Crystal & Space group & Functional & Lightness in the CIE L*a*b* color space & a* & Colour coordinate b* & Chroma in the CIE L*a*b* colour space \\
\hline
AuNiFe$_{2}$N & P4/mmm, no. 123 & r2SCAN meta-GGA & 76 & -1 & 4 & 4 \\
Al$_{3}$Ni$_{4}$Sc & R$\bar{3}$m, no. 166 & r2SCAN meta-GGA & 74 & 1 & 5 & 5 \\
Ga$_{2}$Zn$_{3}$Ag$_{3}$ & C2/m, no. 12 & r2SCAN meta-GGA & 90 & 1 & 1 & 1 \\
Zn$_{2}$AgMg$_{8}$ & C2/m, no. 12 & r2SCAN meta-GGA & 93 & 0.00 & -1 & 1 \\
TaTiMg & P4/nmm, no. 129 & r2SCAN meta-GGA & 79 & 9 & 2 & 10 \\
Al$_{4}$PtRhY$_{2}$ & Amm2, no. 38 & r2SCAN meta-GGA & 78 & 0.00 & 5 & 5 \\
Ni$_{7}$Y$_{3}$As$_{4}$ & C2/m, no. 12 & r2SCAN meta-GGA & 74 & 0.00 & 2 & 2 \\
AlGaAuTi & Pmmm, no. 47 & r2SCAN meta-GGA & 74 & 0.00 & 1 & 1 \\
BiIn2SnTe4 & P2/m & r2SCAN+rVV10 & 85 & 3 & 1 & 3 \\
Sr6PdAu5 & Cmmm & r2SCAN meta-GGA & 73 & -2 & 5 & 6 \\
ZnPt$_{4}$Ni$_{3}$ & I4/mmm, no. 139 & r2SCAN meta-GGA & 84 & 1 & 1 & 1 \\
IrMg$_{13}$ & C2/m, no. 12 & r2SCAN meta-GGA & 91 & 0.00 & 0.00 & 0.00 \\
Y6GeS5 & C2/m & r2SCAN meta-GGA & 51 & -4 & -7 & 8 \\
Zn$_{6}$TiMg & P4/mmm, no. 123 & r2SCAN meta-GGA & 82 & -2 & -2 & 3 \\
LaCu2Au10 & Fmmm & r2SCAN meta-GGA & 82 & 2 & 9 & 9 \\
Sr$_{2}$LiGe$_{3}$ & Fmmm, no. 69 & r2SCAN meta-GGA & 69 & 1 & -1 & 1 \\
Ni3Cu2Si2 & R-3m & r2SCAN meta-GGA & 76 & -3 & 6 & 7 \\
AuPt$_{2}$Ca$_{2}$ & C2/c, no. 15 & r2SCAN meta-GGA & 75 & -1 & 3 & 3 \\
La2AgIn & P4/mmm & r2SCAN meta-GGA & 80 & 2 & 1 & 3 \\
InTa$_{4}$C$_{2}$As & P$\bar{6}$m2, no. 187 & r2SCAN meta-GGA & 75 & -1 & 0.00 & 1 \\
SnHfY & P4/nmm, no. 129 & r2SCAN meta-GGA & 75 & 0.00 & 1 & 1 \\
In$_{3}$Au$_{2}$CuY$_{2}$Ca & Amm2, no. 38 & r2SCAN meta-GGA & 80 & 5 & 9 & 10 \\
ZnCa$_{2}$P & Amm2, no. 38 & r2SCAN meta-GGA & 70 & -8 & 3 & 8 \\
CdLiK$_{2}$F$_{6}$ & Fm$\bar{3}$m, no. 225 & r2SCAN meta-GGA & 29 & -3 & -8 & 9 \\
Nb7W & I4/mmm & r2SCAN meta-GGA & 79 & 2 & -1 & 2 \\
HfZr2InN & P4/mmm & r2SCAN meta-GGA & 77 & -4 & -7 & 8 \\
D019 SnFe$_{3}$ & - & r2SCAN meta-GGA & 77 & -1 & -1 & 2 \\
Ga$_{5}$NiY$_{3}$ & P$\bar{6}$2m, no. 189 & r2SCAN meta-GGA & 77 & 5 & -1 & 5 \\
Bi$_{4}$SnLa$_{5}$ & I4/m, no. 87 & r2SCAN+rVV10 & 65 & 2 & -4 & 4 \\
B11 ZrAg & P4/nmm & r2SCAN meta-GGA & 82 & 1 & 0.00 & 1 \\
SrRh2GaGe & P4/nmm & r2SCAN meta-GGA & 79 & 2 & 3 & 4 \\
AlHfAu$_{2}$ & P6$_{3}$/mmc, no. 194 & r2SCAN meta-GGA & 75 & -1 & 4 & 4 \\